DFT results

Within HSE06 hybrid DFT, Ti₂MoAu [Fm-3m] is found to have a volume of the unit cell of 253.9 Å³ and a number of formula units Z of 4. Within MACE-MPA-0 (machine-learned potential), ScY₃O₆ [P-3m1] is found to have a unit cell volume of 150.2 Å³, a number of atoms in the cell of 10 and a volume per atom of 15.02 Å³. Within CAM-B3LYP, BeAg₂SnSe₄ [I-4] is found to have a unit-cell volume of 399.2 Å³ and a number of atoms in the cell of 16. Sr4MgS5 [I4/mmm] was studied in PET-MAD-S 1.6 (machine-learned potential), where its unit cell volume (20 atoms) equals 518.0 Å³ and its volume per atom equals 25.90 Å³.